DFT results

SrAuZn [No. 62] / r2SCAN / energy above hull: 11 meV/atom / cohesive energy: 2.84 eV/atom / states at Fermi level: 0.55 per eV per atom / unenhanced Sommerfeld coefficient: 3.87 mJ/(mol K²) / density: 8.18 g/cm³ / formation energy with spin-orbit coupling: -0.618 eV/atom
Ag2GaTeSe4 [No. 1] / r2SCAN+rVV10 / energy above hull: 112 meV/atom / cohesive energy: 3.01 eV/atom / states at Fermi level: 0.39 per eV per atom / unenhanced Sommerfeld coefficient: 7.36 mJ/(mol K²) / density: 5.89 g/cm³ / formation energy with spin-orbit coupling: -0.177 eV/atom
La4Mn3RuSi4 [No. 115] / r2SCAN / energy above hull: 25 meV/atom / cohesive energy: 4.84 eV/atom / states at Fermi level: 0.54 per eV per atom / unenhanced Sommerfeld coefficient: 15.4 mJ/(mol K²) / density: 5.94 g/cm³
HfMoSe2Te2 [No. 164], lattice parameters set to HfZrSe2Te2 values / PBEsol+DMFT / electronic heat capacity coefficient γ: 5.136 mJ/(mol K²)
K2PaUSe4 [P2/m] / r2SCAN+rVV10 / energy above hull: 14 meV/atom / cohesive energy: 4.78 eV/atom / states at Fermi level: 0.35 per eV per atom / unenhanced Sommerfeld coefficient: 6.64 mJ/(mol K²) / density: 6.13 g/cm³ / formation energy with spin-orbit coupling: -1.581 eV/atom
ordered Au2Ga0.5Al0.5 [No. 14] / r2SCAN / energy above hull: 65 meV/atom / cohesive energy: 3.53 eV/atom / states at Fermi level: 0.29 per eV per atom / unenhanced Sommerfeld coefficient: 2.04 mJ/(mol K²) / density: 13.94 g/cm³ / formation energy with spin-orbit coupling: -0.187 eV/atom
CrCo2Ru [No. 123] / r2SCAN / energy above hull: 97 meV/atom / cohesive energy: 4.71 eV/atom / states at Fermi level: 0.70 per eV per atom / unenhanced Sommerfeld coefficient: 6.64 mJ/(mol K²) / density: 9.21 g/cm³
Pd3Sn / r2SCAN / volume change on forming from the elements: -11.4 % / heat of formation: -208.8 kJ/mol / energy above competing phases: -40 kJ/mol / Young's modulus: 161 GPa / bulk modulus: 167 GPa / shear modulus: 60 GPa
NiIn with Cu on 4 of 12 Ni sites / r2SCAN / volume change on forming from the elements: -6.26 % / heat of formation: -0.183 eV/atom / energy above competing phases: 0.0020 eV/atom
LaSc2Pd3 [P4/mmm] / r2SCAN / energy above hull: 40 meV/atom / cohesive energy: 4.89 eV/atom / states at Fermi level: 0.81 per eV per atom / unenhanced Sommerfeld coefficient: 11.46 mJ/(mol K²) / density: 7.64 g/cm³
Si0.58H0.42 glass (ρ = 1.881 g/cm³) / r2SCAN+rVV10 (remark: a learned potential made the glass) / vibrational entropy at 300 K: 1.78 k_B per atom / zero-point energy: 123 meV/atom
Nb3Ru [No. 225] / PBEsol+DMFT / electronic heat capacity coefficient γ: 5.984 mJ/(mol K²)
orthorhombic erbium cobaltate (ErCoO3) / r2SCAN+U / vibrational entropy (50 K): 5.0 J/(mol K) / vibrational entropy (100 K): 19.5 J/(mol K) / vibrational entropy (200 K): 54.5 J/(mol K) / vibrational entropy (298 K): 87.0 J/(mol K) / vibrational entropy (600 K): 160.5 J/(mol K) / vibrational entropy (1000 K): 221.0 J/(mol K)
Au4Co3 [I4/mmm] / PBEsol+DMFT / electronic heat capacity coefficient γ: 160.30 mJ/(mol K²)
YZrGa4 [No. 119] / r2SCAN / energy above hull: 70 meV/atom / cohesive energy: 4.17 eV/atom / states at Fermi level: 0.24 per eV per atom / unenhanced Sommerfeld coefficient: 3.42 mJ/(mol K²) / density: 6.57 g/cm³
YScCuGa [No. 216] / r2SCAN / energy above hull: 61 meV/atom / cohesive energy: 4.18 eV/atom / states at Fermi level: 0.58 per eV per atom / unenhanced Sommerfeld coefficient: 5.48 mJ/(mol K²) / density: 5.56 g/cm³
Ti10Al3Sb3 [Fmm2], double counting: fixed, bands: r2scan, kelvin: 600 / r2SCAN+DMFT at 600 K with a fixed double counting / magnetic ions' share of the states at the poorer edge of the gap by DMFT, taken as 0 if there is no gap or a wide band sets it: 0.00 % / electronic heat capacity coefficient by DMFT: 25.4 mJ/(mol K²)
MgAgBi [R3m] / r2SCAN+rVV10 / energy above hull: 91 meV/atom / cohesive energy: 2.59 eV/atom / states at Fermi level: 0.22 per eV per atom / unenhanced Sommerfeld coefficient: 1.53 mJ/(mol K²) / density: 7.76 g/cm³ / formation energy with spin-orbit coupling: -0.069 eV/atom
Sc2Ni4ZnGa3 [No. 115] / r2SCAN / energy above hull: 83 meV/atom / cohesive energy: 4.14 eV/atom / states at Fermi level: 0.45 per eV per atom / unenhanced Sommerfeld coefficient: 10.6 mJ/(mol K²) / density: 6.78 g/cm³
Y8PtTe4Se3 [No. 166] / r2SCAN+rVV10 / energy above hull: 18 meV/atom / cohesive energy: 5.43 eV/atom / states at Fermi level: 0.37 per eV per atom / unenhanced Sommerfeld coefficient: 14.1 mJ/(mol K²) / density: 6.42 g/cm³ / formation energy with spin-orbit coupling: -1.746 eV/atom
BaAl2Si2 [No. 63] / r2SCAN / energy above hull: 64 meV/atom / cohesive energy: 4.02 eV/atom / states at Fermi level: 0.15 per eV per atom / unenhanced Sommerfeld coefficient: 1.80 mJ/(mol K²) / density: 3.43 g/cm³
Mn5Pd6In [No. 10] / r2SCAN / energy above hull: 32 meV/atom / cohesive energy: 4.11 eV/atom / states at Fermi level: 0.43 per eV per atom / unenhanced Sommerfeld coefficient: 12.1 mJ/(mol K²) / density: 9.32 g/cm³
WRuRhPt [No. 47] / PET-OMAD-S (machine-learned potential) / lowest optical phonon at the zone centre (negative if imaginary): 80.27 cm⁻¹ / mean linear thermal expansion coefficient at 300 K: 7.700 10⁻⁶/K / mean Grüneisen parameter at 300 K: 2.527 / heat capacity at constant pressure at 300 K: 96.72 J/(mol K) / entropy at 298.15 K: 135.72 J/(mol K)
MgHf2Pd2 [No. 127] / r2SCAN / energy above hull: 36 meV/atom / cohesive energy: 5.09 eV/atom / states at Fermi level: 0.60 per eV per atom / unenhanced Sommerfeld coefficient: 7.05 mJ/(mol K²) / density: 10.42 g/cm³ / formation energy with spin-orbit coupling: -0.565 eV/atom